DFT results

formula & symmetry & case & functional & remark & result \\
\hline
TaNi2Te2 & Pnma & neutral Te vacancy, site 4c at 0.09 0.25 0.89, Te-rich & r2SCAN+rVV10 & - & formation energy before relaxation 2.55 eV; change in net magnetisation 0.0 Bohr magnetons \\
LiAgV2Te3 & P6_3mc, No. 186 & - & hybrid DFT (HSE06) & - & calculated direct gap E_g^dir 2.19 eV \\
CsCu3O2 & P-3m1, No. 164 & - & DFT (r2SCAN) & without LO-TO splitting & highest phonon wavenumber at q = 0 (without LO–TO splitting) 628 cm-1 \\
ScHfGa4 & Immm, No. 71 & - & DFT (r2SCAN) & - & bulk modulus B_0 107 GPa \\
1T-PtSe2 & - & temperature: 300, mass of: Pt, mass: 79.0 & Boltzmann equation in r2SCAN+rVV10, with Pt's mass set to 79 & without scattering by electrons & b-axis lattice thermal conductivity at 300 K (BTE, r2SCAN) with the atomic mass of one element changed 50.93 W/m·K; c-axis lattice thermal conductivity at 300 K from the Boltzmann transport equation in r2SCAN with the atomic mass of one element altered 3.82 W/m·K \\
TlCuThSe3 & Cmcm, No. 63 & Y replacing Th, at the chemical potential limit most favorable to the defect & r2SCAN+rVV10 with HSE06 band edges & - & formation energy with the Fermi level at midgap -0.40 eV \\
CsHoBeS3 & Cmcm, No. 63 & - & r2SCAN+rVV10 & - & hole mass along the a-axis 0.34 mₑ; effective hole mass along the crystallographic c axis 4.2 mₑ; effective hole mass parallel to b 8.6 mₑ \\
YMgAlSe4 & Imma, No. 74 & antisite Y on the Mg sublattice & r2SCAN+rVV10 with HSE06 band edges & Its formation energy is below zero at every Fermi level, so either the crystal takes up this defect in bulk, or a competing phase that would limit it isn't listed & (+1/0) donor level above the valence band 1.37 eV; (+1/0) donor level below the conduction band 0.02 eV \\
SrCdGe & Pnma, No. 62 & - & DFT (r2SCAN) & - & ε_2^inter(0.5 eV) 5.9; ε_2^inter(0.75 eV) 6.8; ε_2^inter(1 eV) 9.6; ε_2^inter(1.25 eV) 13; ε_2^inter(1.5 eV) 19; ε_2^inter(2 eV) 24 \\
Ca8N4S & F-43m & - & DFT (r2SCAN) & - & NLO coefficient d_powder 20.2 pm/V; largest nonlinear optical coefficient d with fundamental and second harmonic polarised in the same direction 27.6 pm/V; refractive index 2.755; Miller δ 0.071 pm/V \\
wilkmanite (Ni3Se4) & C2/m & - & r2SCAN + SOC & - & magnetic anisotropy energy density 0.80 MJ/m³; MCA energy 0.20 meV per magnetic atom \\
Ca4PdPt & C2/c, No. 15 & - & DFT (r2SCAN) & - & real permittivity ε′ at 633 nm -8.5; imaginary relative permittivity (2nk) at 633 nm 9.0 \\
CoFe2(PO4)3 & R-3c & - & r2SCAN+U and HSE06 & - & frequency of the most intense IR-active phonon 883 cm-1; intensity of the strongest infrared line 5716 km/mol; sum of infrared (IR) band intensities 24559 km/mol; frequency of the highest polar LO mode 1275 cm-1 \\
Cs3K3HgCl8 & R-3m, No. 166 & - & r2SCAN+rVV10 & - & mean atoms-in-molecules (AIM) basin volume for Cs 38.1 Å3; mean atoms-in-molecules (AIM) basin volume for K 21.6 Å3; mean atoms-in-molecules (AIM) basin volume for Hg 20.4 Å3; mean atoms-in-molecules (AIM) basin volume for Cl 35.8 Å3 \\
MnPt2Sb & Fm-3m, No. 225 & - & DFT (r2SCAN) & - & electronic DOS in a window of about ±0.2 eV centered on the Fermi energy 0.447 states/eV per atom; average Fermi velocity 6.409 10⁵ m/s; spin polarization near E_F -6.11 %; largest local spin magnetic moment μ_spin 4.194 Bohr magnetons \\
tetragonal HfO2 (101)/orthorhombic InS (101) stack & - & - & r2SCAN+rVV10 & - & W_sep 0.88 J/m^2; minimum atom–atom distance between film and substrate 2.23 Å; interfacial dipole energy -0.34 eV \\